Simulation summary

Compound & Space group & Case & Method & Mean isomer shift against InSb [mm/s] \\
\hline
ThKSb$_{2}$Se$_{6}$ & P2$_{1}$/c & Sb-121 Moessbauer spectrometry & r2SCAN+rVV10 & -6.06 \\
MgSb2 & Immm & 121Sb Mössbauer spectrum & r2SCAN+rVV10 & -1.81 \\
La$_{8}$GeSb$_{5}$ & I$\bar{4}$ & Sb-121 Moessbauer spectrometry & r2SCAN+rVV10 & 1.26 \\